Computed values

- YAlGa intermetallic (P-6m2, No. 187): DFT-LDA (remark: doubtful: it relaxed to a cell whose proportions differ from the given one's by over 8%) unit-cell volume (Z = 1) 57.88 Å³
- bismuth scandium aluminum oxide Bi2ScAlO6 (R3, No. 146): SevenNet-0 (machine-learned potential) unit-cell volume (hexagonal axes, Z = 3) 379.9 Å³
- iridium nickel silicide Ir4NiSi2 (R-3m, No. 166): PET-OMAD-S (machine-learned potential) unit-cell volume (hexagonal axes, Z = 3) 282.4 Å³
- W3Ta3Al2 (Pmm2): GGA-PBEsol unit-cell volume (Z = 1) 128.4 Å³
- calcium hafnium chloride CaHfCl6 (R-3, No. 148): PET-OMat-S (machine-learned potential) unit-cell volume (hexagonal axes) 686.6 Å³, number of formula units Z 3
- antifluorite Na2S (Fm-3m, No. 225): PET-OMATPES (a learned potential that was trained on r2SCAN), at its own relaxed structure and not DFT's unit-cell volume 274.9 Å³, number of atoms in the cell 12, volume per atom 22.91 Å³
- U2B2N (P-6m2, No. 187): r²SCAN unit-cell volume (Z = 1) 61.90 Å³
- Fe2Pd5Au2 intermetallic (C2/m, No. 12): r²SCAN unit-cell volume 270.5 Å³, number of formula units Z 2